First-principles data

Task: estimate the r²SCAN result for rhombohedral Ti2Pd2Sn [R-3m, No. 166].
Answer: ⟨V_Bader⟩(Ti) 11.8 Å3, ⟨V_Bader⟩(Pd) 19.6 Å3 and ⟨V_Bader⟩(Sn) 20.3 Å3

Q: What does HSE give for Ba7Cu8IrSi16O48 [P1]?
A: The formation energy is -2.48 eV/atom.

Q: What does r²SCAN give for hexagonal V2OsC [P63/mmc, No. 194]?
A: The mass per unit volume is 11.12 g/cm^3, the signed distance to the hull of all other phases (positive above) is 25 meV/atom, the E_coh per atom is 6.74 eV/atom and the DOS at the Fermi level is 0.55 per eV per atom.

Task: estimate the ωB97X result for rhombohedral ordered W0.5Mo0.5O3 [R3m, No. 160] (uniaxial strain ∥ [0001]: -1%).
Answer: calculated lowest direct band-gap energy E_dir 8.823 eV, strain energy Es 0.723 meV/atom and uniaxial normal stress (compression negative) -1.468 GPa

Q: What does r²SCAN give for orthorhombic TiGeO4 [Cmmm, No. 65]?
A: The mass per unit volume is 5.17 g/cm^3, the signed distance to the hull of all other phases (positive above) is 15 meV/atom and the E_coh per atom is 5.88 eV/atom.

Task: estimate the r²SCAN result for monoclinic Nb9W [P21/m, No. 11].
Answer: N(EF) 1.26 per eV per atom

Q: What does HSE give for Rb3Tl3SrBr8 [R-3m]?
A: The calculated electronic band gap is 4.44 eV.

Task: estimate the r²SCAN+U result for the (011) facet of alpha-copper(II) orthovanadate.
Answer: surface formation energy 0.72 J/m2

Q: What does r²SCAN give for hexagonal ordered UGa1.5Al0.5 [P63/mmc, No. 194]?
A: The D(EF) with spin-orbit interaction is 0.42 per eV per atom.

Task: estimate the GGA-PBEsol result for trigonal ordered Sc0.25Ga0.25Al0.5N [P3m1, No. 156] (under an applied pressure of 6 GPa).
Answer: cell volume per atom 11.2 Å^3/atom

Q: What does r²SCAN give for orthorhombic Mn5Pt [Cmmm, No. 65] ([001], [100] shear strain component = +2.25%)?
A: The density of electronic states g(E) within roughly 0.4 eV on either side of the Fermi level is 0.790 states/eV per atom and the maximum spin magnetic moment on a single atom is 3.275 Bohr magnetons.

Task: estimate the r²SCAN result for orthorhombic La2Mg4CuAu [Amm2, No. 38].
Answer: occupation n_5d per Au atom 9.7 and Au 5d-band center vs. EF (occupied states) -5.31 eV

Q: What does HSE06+BSE give for orthorhombic CH3Cl [Cmc21, No. 36] (under an applied pressure of 1.5 GPa)?
A: The binding energy E_bind of the lowest momentum-direct exciton is 2.436 eV, the spectral position of the lowest-energy bright exciton is 6.385 eV and the 589 nm refractive index with excitonic contributions included is 1.739.

Q: What does GGA-PBEsol give for tetragonal SnTiSe4 [P-42c, No. 112] (under an applied pressure of 3 GPa)?
A: The cell volume per atom is 25.2 Å^3/atom.

Task: estimate the r²SCAN result for trigonal KTlHgF6 [P312, No. 149].
Answer: Vzz(K) 0.27 ×10²¹ V/m², asymmetry parameter η of the K EFG tensor 0.00, K quadrupolar coupling magnitude 0.398 MHz, frequency of the uppermost K NQR line 0.199 MHz, Vzz(Tl) 11.7 ×10²¹ V/m² and asymmetry parameter η of the Tl EFG tensor 0.00

Q: What does GGA-PBEsol give for cubic CaLaPdZn [F-43m, No. 216] (remark: without LO-TO splitting)?
A: The maximum zone-center phonon frequency (no LO-TO splitting) is 178 cm-1.

Q: What does r²SCAN + SOC give for monoclinic C9H14BrNO [Cc, No. 9]?
A: The VB spin splitting is 2 meV and the conduction-band spin splitting is 2 meV.

Q: What does r²SCAN with HSE06 band edges give for the H_{i} defect in monoclinic palladous sulfate [C2/c, No. 15]?
A: The zero-phonon line for hole capture in charge state 0 is 1.96 eV and the lattice relaxation energy for hole capture by the 0 charge state is 1.39 eV.

Task: estimate the r²SCAN+rVV10 result for trigonal TmNiI [P-3m1, No. 164] (remark: 4f levels left out).
Answer: E_exfol 14.7 meV Å⁻², IP of the freestanding monolayer 4.329 eV, calculated band gap shift of the free-standing single layer relative to the bulk 0.00 eV and work function difference ΔΦ between the two faces of a free-standing layer 0.00 eV

Q: What does r²SCAN give for Sc3MgFe8 [R3m]?
A: The ρλ product along the least favorable axis is 21.8 ×10⁻¹⁶ Ω m² and the current spin polarization is 63 %.

Task: estimate the r²SCAN+rVV10 with HSE06 band edges result for ZrSi2(021) on a RbTbSe2(10-14) substrate (remark: this method failed a lab check: a barrier's change between two metals on one substrate; 4f levels left out).
Answer: n-type barrier height 1.40 eV and p-type barrier height 1.14 eV

Task: estimate the r²SCAN result for hexagonal Zr6RuBi2 [P-62m, No. 189].
Answer: N(EF) 0.90 per eV per atom

Task: estimate the MS2 result for tetragonal HfNbInAl [P4mm, No. 99].
Answer: calculated electronic band gap 0.00 eV

Task: estimate the r²SCAN result for hexagonal Zr6FeZn2 [P-62m, No. 189].
Answer: net magnetic moment μ 0.04 μ_B/atom

Task: estimate the r²SCAN+rVV10 result for trigonal La2SiBr2 [P-3m1, No. 164].
Answer: electron band mass 0.38 m0

Q: What does r²SCAN+rVV10 give for C14H8Ag2N8 [P-1]?
A: The formation energy is 0.16 eV/atom.

Q: What does r²SCAN+rVV10 give for Ru(10-11)/NiSi(001)?
A: The ideal work of separation (W_sep) is 4.45 J/m2, the minimum atom–atom distance between film and substrate is 2.26 Å and the contact potential difference (CPD) is 0.451 eV.

Q: What does LDA give for the V_{P}[0] defect (site 3 of 3) in monoclinic ordered Ga0.5Al0.5P0.75As0.25 [Pm, No. 6] (32-atom supercell, referenced to the pure elements) (remark: doubtful: it includes the strain energy of another functional's geometry)?
A: The ΔEf is 3.89 eV.

Task: estimate the r²SCAN+rVV10 result for triclinic C13H11N3OS [P-1, No. 2].
Answer: ⟨V_Bader⟩(C) 10.2 Å3, ⟨V_Bader⟩(H) 6.1 Å3, ⟨V_Bader⟩(O) 14.5 Å3, ⟨V_Bader⟩(N) 12.5 Å3 and ⟨V_Bader⟩(S) 33.5 Å3

Task: estimate the r²SCAN result for tetragonal Zr8Cu [I4/mmm, No. 139].
Answer: average Zr Bader charge 0.17 e and average Cu Bader charge -1.32 e

Task: estimate the r²SCAN with HSE06's shift result for ITZO glass (Sn:Zn:In = 47:40:13) (remark: a learned potential made the glass).
Answer: index of refraction (n) for 633 nm light 2.068

Q: What does r²SCAN+rVV10 give for In(101) on C(0001) (graphite structure) (remark: this method failed its lab check)?
A: The separation work is 0.36 J/m2, the min(W_sep, 2γ_metal) is 0.36 J/m2 and the Young contact angle θY is 107 degrees.
Measurements on In on C (graphite) find a work of adhesion of 0.105 J/m² (liquid metal, contact angle).